- Ca2AgOsO6 (space group R3): r²SCAN distance between the nearest osmium and oxygen atoms 1.86 Å, distance between the nearest silver and oxygen atoms 2.23 Å, distance between the nearest calcium and oxygen atoms 2.26 Å
- BaSr5Mg4 (space group P4/mmm): r²SCAN distance between the nearest strontium and magnesium atoms 3.63 Å, nearest-neighbour spacing d(Ba–Ba) 4.22 Å
- Ta6Mn2Zn3O20 (space group P1): r2SCAN+U distance between the nearest zinc and oxygen atoms 1.86 Å, distance between the nearest tantalum and oxygen atoms 1.90 Å, distance between the nearest manganese and oxygen atoms 2.05 Å
- NaGdCu6O8 (space group Pm-3): r2SCAN+U distance between the nearest copper and oxygen atoms 1.97 Å, distance between the nearest gadolinium and oxygen atoms 2.38 Å, distance between the nearest sodium and oxygen atoms 2.44 Å
- KRb2SbS4 (space group I-42m): r2SCAN+rVV10 distance between the nearest antimony and sulfur atoms 2.36 Å, distance between the nearest potassium and sulfur atoms 3.12 Å, distance between the nearest rubidium and sulfur atoms 3.26 Å
- KCuUSe3 (space group Cmcm): r2SCAN+rVV10 distance between the nearest copper and selenium atoms 2.42 Å, distance between the nearest uranium and selenium atoms 2.83 Å, distance between the nearest potassium and selenium atoms 3.28 Å
- ordered K0.5Li0.5AlCl4 (space group R-3): r2SCAN+rVV10 distance between the nearest aluminum and chlorine atoms 2.14 Å, distance between the nearest lithium and chlorine atoms 2.59 Å, distance between the nearest potassium and chlorine atoms 3.55 Å
- AuPt2Ni3 (space group P4/mmm): r²SCAN distance between the nearest nickel and platinum atoms 2.60 Å, distance between the nearest nickel and gold atoms 2.70 Å
- Heusler InAu2Tm (space group Fm-3m): r²SCAN distance between the nearest gold and indium atoms 2.98 Å, distance between the nearest thulium and gold atoms 2.98 Å
- gallium(II) sulfide (space group R3m): r2SCAN+rVV10 distance between the nearest gallium and sulfur atoms 2.33 Å
- ZnMg30CaO32 (space group P4/mmm): r²SCAN distance between the nearest magnesium and oxygen atoms 2.01 Å, distance between the nearest zinc and oxygen atoms 2.12 Å, distance between the nearest calcium and oxygen atoms 2.22 Å
- RhBaF5 (space group C2/c): r²SCAN distance between the nearest rhodium and fluorine atoms 1.96 Å, distance between the nearest barium and fluorine atoms 2.52 Å